crystal & space group & case & theory & result \\
\hline
SrCa3Pt (1 2 0) & No. 65 & - & r2SCAN & surface energy σ 0.52 J/m2 \\
La3PdAl3Ge2 (0001) & No. 189 & terminated by La3Pd over Al3Ge2 & r2SCAN & electron work function 2.97 eV \\
Hf2CoPdCu2Al2 & No. 115 & - & r2SCAN & Hf 5d projected DOS at the Fermi level (states/eV per Hf atom) 0.58; Co 3d projected DOS at the Fermi level (states/eV per Co atom) 0.36; Pd 4d projected DOS at the Fermi level (states/eV per Pd atom) 0.12; Cu 3d projected DOS at the Fermi level (states/eV per Cu atom) 0.14; Al 3p projected DOS at the Fermi level (states/eV per Al atom) 0.23 \\
Sr7Zr(BO3)6 & R-3 & (10-11) surface, ending in BO over O, from the bulk band edges & r2SCAN & VBM depth below vacuum 6.50 eV \\
CuGa2Al6 & No. 71 & - & r2SCAN & EFG Vzz (Cu) 0.38 ×10²¹ V/m²; Cu quadrupolar asymmetry parameter ηQ 0.44; unsigned quadrupole coupling constant (QCC) of Cu 2.03 MHz; frequency of the uppermost Cu NQR line 1.05 MHz; EFG Vzz (Ga) 0.24 ×10²¹ V/m²; Ga quadrupolar asymmetry parameter ηQ 0.98 \\
AgCu2PSe4 & No. 121 & - & r2SCAN & dν/dP of the highest-wavenumber mode 6.8 cm-1/GPa; −∂ln ν/∂ln V for the topmost phonon mode 1.22; minimum of −∂ln ωi/∂ln V over modes with ωi ≥ 50 cm-1 0.2; B 65 GPa \\
Ti3NbN4 & No. 221 & absolute temperature 300 K & r2SCAN & median free path of the heat carriers 150 nm; median speed of heat-carrying phonons 4.2 km/s; median phonon scattering time for heat-carrying modes 39 ps \\
ordered Ga0.5Al0.5N & No. 26 & Al antisite on the Ga site, optimal growth conditions for forming the defect & r²SCAN with HSE06 band edges & charge-state 0 formation energy (EF at the VB maximum) -0.06 eV \\